According to DFT-r2SCAN, Remeika phase Pr$_{3}$Co$_{4}$Sn$_{13}$ (remark: 4f levels left out) has an energy above hull of 35 meV/atom, a states at Fermi level of 0.36 per eV per atom, an unenhanced Sommerfeld coefficient of 17.0 mJ/(mol K²), a density of 8.26 g/cm³ and a formation energy with spin-orbit coupling of -0.280 eV/atom. According to DFT-r2SCAN, monoclinic Ba$_{2}$AuZn$_{2}$ (space group C2/m, No. 12) has an energy above hull of 39 meV/atom, a cohesive energy of 2.50 eV/atom, a states at Fermi level of 0.72 per eV per atom, an unenhanced Sommerfeld coefficient of 8.45 mJ/(mol K²), a density of 6.47 g/cm³ and a formation energy with spin-orbit coupling of -0.422 eV/atom. According to DFT-r2SCAN, V13Fe2 (space group P-1) has an energy above hull of 6 meV/atom, a cohesive energy of 4.71 eV/atom, a states at Fermi level of 0.97 per eV per atom, an unenhanced Sommerfeld coefficient of 34.4 mJ/(mol K²) and a density of 6.68 g/cm³. According to PBEsol+DMFT, TiAl3-type VPt$_{3}$ has an electronic heat capacity coefficient γ of 17.412 mJ/(mol K²). According to r2SCAN+rVV10, a-(ZrO$_{2}$)$_{0.7}$(TiO$_{2}$)$_{0.3}$ (remark: a learned potential made the glass) has a vibrational entropy at 300 K of 2.16 k_B per atom and a zero-point energy of 70.4 meV/atom. At the DFT-r2SCAN level, RhPd3As2 (space group Ibam) shows an energy above hull of 46 meV/atom, a cohesive energy of 4.31 eV/atom, a states at Fermi level of 0.41 per eV per atom, an unenhanced Sommerfeld coefficient of 5.76 mJ/(mol K²) and a density of 9.99 g/cm³. According to PBEsol+DMFT, tetragonal CaCo$_{2}$Pb$_{2}$ (space group I4/mmm, No. 139) has an electronic heat capacity coefficient γ of 9.095 mJ/(mol K²). At the PET-OMAD-S (machine-learned potential) level, ordered Hf$_{0.5}$Zr$_{0.5}$O$_{2}$ (space group I4$_{1}$/a, No. 88) shows a mean linear thermal expansion coefficient at 300 K of 11.37 10⁻⁶/K, a mean Grüneisen parameter at 300 K of 2.083, a heat capacity at constant pressure at 300 K of 58.56 J/(mol K) and an entropy at 298.15 K of 60.06 J/(mol K). According to PBEsol+DMFT, the (10-11) surface of ZrFe6Ge6 (space group P6/mmm) (3.8 Å film) (remark: not the ground state) has an electronic heat capacity coefficient γ of 210.5 mJ/(mol K²). At the DFT-r2SCAN level, orthorhombic YScAu$_{2}$ (space group Amm2, No. 38) shows an energy above hull of 27 meV/atom, a cohesive energy of 4.63 eV/atom, a states at Fermi level of 0.79 per eV per atom, an unenhanced Sommerfeld coefficient of 7.48 mJ/(mol K²), a density of 9.99 g/cm³ and a formation energy with spin-orbit coupling of -0.926 eV/atom. According to r2SCAN+rVV10, Nb3Te4Se2 (space group P3m1) has an energy above hull of 42 meV/atom, a cohesive energy of 4.64 eV/atom, a states at Fermi level of 0.40 per eV per atom, an unenhanced Sommerfeld coefficient of 8.46 mJ/(mol K²), a density of 6.55 g/cm³ and a formation energy with spin-orbit coupling of -0.663 eV/atom. At the DFT-r2SCAN level, tetragonal Sc$_{2}$Ti$_{2}$GeSi (space group P4mm, No. 99) shows an energy above hull of 0.0 meV/atom, a cohesive energy of 5.10 eV/atom, a states at Fermi level of 0.44 per eV per atom, an unenhanced Sommerfeld coefficient of 6.18 mJ/(mol K²) and a density of 4.31 g/cm³. At the DFT-PBEsol level, zincblende MgSe shows a mean linear thermal expansion coefficient at 300 K of 4.571 10⁻⁶/K, a mean Grüneisen parameter at 300 K of 0.453, a heat capacity at constant pressure at 300 K of 46.06 J/(mol K) and an entropy at 298.15 K of 66.36 J/(mol K). Measurements on MgSe (phase not stated) find a standard entropy of 62.8 J/(mol K) (298 K). Measurements on MgSe (rock salt, Fm-3m) find a heat capacity of 47.98 J/(mol K) (298 K). At the DFT-r2SCAN level, tetragonal Zn$_{4}$O$_{3}$S (space group I$\bar{4}$2m, No. 121) shows an isochoric heat capacity (50 K) of 35.2 J/(mol K), an isochoric heat capacity (100 K) of 80.0 J/(mol K), an isochoric heat capacity (200 K) of 138.4 J/(mol K), an isochoric heat capacity (298 K) of 166.4 J/(mol K), an isochoric heat capacity (600 K) of 189.6 J/(mol K) and an isochoric heat capacity (1000 K) of 196.0 J/(mol K). At the DFT-r2SCAN level, Li4Hg4In3 (space group P2/m) shows an energy above hull of 11 meV/atom, a cohesive energy of 1.69 eV/atom, a states at Fermi level of 0.32 per eV per atom, an unenhanced Sommerfeld coefficient of 8.2 mJ/(mol K²), a density of 8.57 g/cm³ and a formation energy with spin-orbit coupling of -0.320 eV/atom. At the r2SCAN+U+rVV10 level, trigonal K$_{2}$LiMnCl$_{6}$ (space group P$\bar{3}$m1, No. 164) shows an energy above hull of 27 meV/atom, a states at Fermi level of 0.24 per eV per atom, an unenhanced Sommerfeld coefficient of 5.6 mJ/(mol K²) and a density of 2.48 g/cm³. According to DFT-PBEsol, cubic TiPtCuAl (space group F$\bar{4}$3m, No. 216) has a lowest optical phonon at the zone centre (negative if imaginary) of 95.40 cm⁻¹, a mean linear thermal expansion coefficient at 300 K of 12.08 10⁻⁶/K, a mean Grüneisen parameter at 300 K of 2.363, a heat capacity at constant pressure at 300 K of 95.88 J/(mol K) and an entropy at 298.15 K of 139.40 J/(mol K). According to DFT-r2SCAN, tetragonal YCuPH (space group P4/nmm, No. 129) has an energy above hull of 0.0 meV/atom, a cohesive energy of 4.38 eV/atom, a states at Fermi level of 0.03 per eV per atom, an unenhanced Sommerfeld coefficient of 0.28 mJ/(mol K²) and a density of 5.54 g/cm³. At the PBEsol+DMFT at 600 K with a fixed double counting level, orthorhombic TaVMo (space group Imma, No. 74) shows a magnetic ions' share of the states at the poorer edge of the gap by DMFT, taken as 0 if there is no gap or a wide band sets it of 0.00 % and an electronic heat capacity coefficient by DMFT of 3.66 mJ/(mol K²). At the DFT-r2SCAN level, tetragonal YbGa$_{2}$Al$_{2}$ (space group I4/mmm, No. 139) shows an energy above hull of 0.0 meV/atom, a cohesive energy of 3.41 eV/atom, a states at Fermi level of 0.32 per eV per atom, an unenhanced Sommerfeld coefficient of 3.70 mJ/(mol K²), a density of 6.39 g/cm³ and a formation energy with spin-orbit coupling of -0.431 eV/atom. At the DFT-r2SCAN level, orthorhombic MgSnPBi (space group I2$_{1}$2$_{1}$2$_{1}$, No. 24) shows a lowest optical phonon at the zone centre (negative if imaginary) of 54.89 cm⁻¹, a mean linear thermal expansion coefficient at 300 K of 4.449 10⁻⁶/K, a mean Grüneisen parameter at 300 K of 0.467, a heat capacity at constant pressure at 300 K of 93.12 J/(mol K) and an entropy at 298.15 K of 148.76 J/(mol K). According to PBEsol+DMFT, cubic NiLu$_{2}$S$_{4}$ (space group Fd$\bar{3}$m, No. 227) (remark: not the ground state) has an electronic heat capacity coefficient γ of 62.328 mJ/(mol K²). At the DFT-r2SCAN level, Sn-alloyed Cu$_{9}$Al$_{4}$ (Sn site fraction 6/16 on the Al sublattice) (remark: it fails the test of stability) shows a volume change on forming from the elements of -6.33 %, a heat of formation of -0.1139 eV/atom and an energy above competing phases of 0.0534 eV/atom. At the DFT-r2SCAN level, tetragonal YPt$_{3}$Ga$_{4}$ (space group P4/mmm, No. 123) shows an energy above hull of 42 meV/atom, a cohesive energy of 4.92 eV/atom, a states at Fermi level of 0.44 per eV per atom, an unenhanced Sommerfeld coefficient of 8.40 mJ/(mol K²), a density of 10.89 g/cm³ and a formation energy with spin-orbit coupling of -0.835 eV/atom.